{"formula": "C17H12ClNO5", "sg": "P-1", "xc": "r2SCAN+rVV10", "field gradient Vzz (N) [×10²¹ V/m²]": -8.29, "field gradient's asymmetry (N)": 0.05, "quadrupole coupling size (N) [MHz]": 4.10, "highest NQR line (N) [MHz]": 3.13, "field gradient Vzz (Cl) [×10²¹ V/m²]": 35.2, "field gradient's asymmetry (Cl)": 0.15}
{"formula": "Ag1 Br6 Na1 Os1", "sg": "No. 163", "xc": "r2SCAN+rVV10", "field gradient Vzz (Br) [×10²¹ V/m²]": 39.4, "field gradient's asymmetry (Br)": 0.37, "quadrupole coupling size (Br) [MHz]": 294, "highest NQR line (Br) [MHz]": 150}